BaSn₃S₄ in Pm, monoclinic was studied in r2SCAN+rVV10 and r2SCAN, where its highest thickness-shear piezoelectric coupling K² equals 2.1 %, its maximum clamped-film piezoelectric constant e31,f equals 0.53 C/m2 and its largest piezoelectric energy harvesting (PEH) figure of merit equals 1.1 GPa.